First-principles data

ZnMgS2 in Pmc21 (uniaxial strain ε = -1.2% along [010]) was studied in PET-OMAD-S+D3(BJ) (machine-learned potential), where its volume per atom equals 20 Å³/atom.

the junction between Si and Ge0.78125Si0.21875 on a (001) Si substrate was studied in HSE06 with spin–orbit coupling, where its ΔEc (Ge0.78125Si0.21875 relative to Si) equals 0.286 eV, its ΔEv (Si relative to Ge0.78125Si0.21875) equals -0.820 eV, its calculated bandgap of Si equals 1.12 eV and its calculated bandgap of Ge0.78125Si0.21875 equals 0.590 eV.

BaNiO3 in P63mc was studied in HSE06, where its calculated band gap Eg equals 3.2 eV.

Co2MnLa in R-3m was studied in r²SCAN, where its lightness in the CIE L*a*b* color space equals 80, its redness (a*) equals -1, its CIE b* equals 8 and its chroma in the CIE L*a*b* colour space equals 8.

AuCa2SrBa in P4/mmm was studied in r²SCAN, where its dip position in the reflection spectrum equals 520 nm and its reflectance R(λ_dip) equals 46 %.

Within r²SCAN, the (110) surface of Co9S8 in Fm-3m is found to have a surface energy σ of 1.1 J/m².

Bi4Te5S in R-3m was studied in HSE06, where its calculated band gap Eg equals 0.6 eV.

Within r²SCAN+rVV10, TlTaO3 in P-31c is found to have a volume per atom of 17 Å³/atom.

Ga15In2Mg2 in R-3m was studied in r²SCAN, where its magnitude of e²qQ/h at the In site equals 75.2 MHz and its max. NQR freq. (In) equals 12.5 MHz.

Within HSE06, a (0001)-oriented surface of Pt3V in P63/mmc (4.5 Å thick layer) (remark: doubtful) is found to have a vacuum work function of 5.2 eV.

SnMo2C in P-6m2 was studied in PET-OMAD-S (machine-learned potential) (remark: without LO-TO splitting), where its highest-frequency Γ mode without LO–TO splitting equals 629 cm^-1.

Within HSE06, AuK3S2 in R-3c is found to have a calculated band gap Eg of 3.6 eV.

Within r²SCAN, W2La2C3 in C2/m is found to have a R at λ = 450 nm of 41 %, a R at λ = 550 nm of 44 %, a R at λ = 633 nm of 51 % and a R at λ = 650 nm of 53 %.

Within HSE06, PdRbH2 in Cmcm is found to have a calculated band gap Eg of 0.0 eV.

Within r²SCAN, FeMn2Nb3 in P4/mmm is found to have an average atomic basin volume of niobium from Bader analysis of 14.4 Å3, an average atomic basin volume of manganese from Bader analysis of 14.2 Å3 and an average atomic basin volume of iron from Bader analysis of 14.3 Å3.

Sr2BaGe3O9 in P-1 was studied in r²SCAN, where its electric field gradient (EFG) Vzz at barium nuclei equals 15.7 ×10²¹ V/m², its asymmetry parameter η of the Ba EFG tensor equals 0.75, its magnitude of e²qQ/h at the Ba site equals 89.8 MHz and its max. NQR freq. (Ba) equals 49.0 MHz.

Al3Cu2 in P-3m1 was studied in LAK, where its volume per atom equals 15 Å³/atom.

cobalt digermanide in Fm-3m was studied in r²SCAN, where its Fermi velocity (RMS average) equals 6.69 10⁵ m/s, its plasma frequency along the a axis equals 5.73 eV, its plasma frequency ωp along b equals 5.73 eV and its plasma frequency along the c axis equals 5.73 eV.

Within r²SCAN with HSE06 band edges, Cl_O in AuAgO2 in P21/c (chemical potential limit: equilibrium with host decomposition phases) (remark: further charges may be stable) is found to have an E_f(q = +1, EF = E_VBM) of 0.94 eV, an E_f(q = 0, EF = E_VBM) of 2.51 eV and an E_f(q = -1, EF = E_VBM) of 4.16 eV.

Pb6Ba2Li in Fm-3m was studied in r²SCAN, where its lightness in the CIE L*a*b* color space equals 85, its redness (a*) equals -1, its CIE b* equals 0.00 and its chroma in the CIE L*a*b* colour space equals 1.

VThN3 in P1 was studied in r²SCAN, where its volume per atom equals 12 Å³/atom.

Within r²SCAN+rVV10, C6H10NNaO9S in P-1 is found to have a K0 of 24 GPa.

WTa3Se2S6 in Imm2 was studied in r²SCAN, where its transparency bandwidth above the lowest plasmon energy equals 0.17 eV, its width of the photon-energy interval showing hyperbolic behaviour equals 0.32 eV, its C* equals 7, its L* value equals 61, its a* (CIE 1976 L*a*b*) equals -2 and its b* equals -6.

Al2Ca5As6 in Pbam was studied in r²SCAN shifted to the HSE06 gap, where its refractive index for 589 nm light polarised parallel to the a-axis equals 3.29, its refractive index n along [010] at λ = 589 nm equals 3.65 and its refractive index n in the crystallographic c direction at λ = 589 nm equals 3.37.